Computed values

## K₄MgH₆ (space group #128)
r²SCAN results
cell volume (Z = 2): 427.0 Å³

## RbKMn₂F₈ (space group #12)
PBE+U results
unit-cell volume: 743.0 Å³
number of formula units Z: 4
volume per atom: 15.48 Å³

## Fe2OF3 (space group Cmcm)
GGA-PBE results
remark: not the ground state; doubtful: the cells may be in different spin or electronic states, so their differences needn't come from the stated change
volume of the conventional unit cell: 290.0 Å³
number of atoms in the cell: 24

## V₃Re (space group #123)
PET-OMat-S (machine-learned potential) results
cell volume: 54.80 Å³
number of formula units Z: 1

## D03 Fe3Co (space group Fm-3m)
r²SCAN results
conventional cell volume: 182.9 Å³
number of atoms in the cell: 16

## Tl₂HfCl₄IBr (space group #8)
PET-OMat-S (machine-learned potential) results
remark: doubtful: it relaxed to a cell whose proportions differ from the given one's by over 8%
unit-cell volume: 632.8 Å³
number of atoms in the cell: 18

## Sr₂Pd₂Zn (space group #71)
r²SCAN results
unit cell volume (10 atoms): 240.1 Å³

## ZnSn(BO₃)₂ (space group #148)
r2SCANh results
unit cell volume (hexagonal axes, Z = 3): 286.8 Å³

## Li₃Co₂H₉ (space group #194)
r²SCAN results
unit-cell volume (Z = 2): 206.1 Å³

## Ba₄MgZn₃Al₂ (space group #8)
r2SCAN+SOC results
unit cell volume: 625.2 Å³
number of formula units Z: 2

## TaRh₄Al₅ (space group #123)
MACE-MPA-0 (machine-learned potential) results
unit cell volume: 141.3 Å³
number of formula units Z: 1

## CrTaN₂ (space group #8)
r²SCAN results
volume of the unit cell: 79.17 Å³
number of atoms in the cell: 8
volume per atom: 9.896 Å³

## AlRhH6 (space group R-3m)
revTPSS results
conventional cell volume (hexagonal axes): 160.7 Å³
number of atoms in the cell: 24

## GaAlO3 (space group Cm)
PET-OMat-S+D3(BJ) (machine-learned potential) results
unit cell volume: 202.3 Å³
number of atoms in the cell: 20

## Mn3TeO6 (space group R3)
PET-OMat-S (machine-learned potential) results
volume of the unit cell (hexagonal axes, 30 atoms): 365.7 Å³

## NiCu₂Al (space group #65)
GGA-PBE results
conventional cell volume: 98.47 Å³
number of formula units Z: 2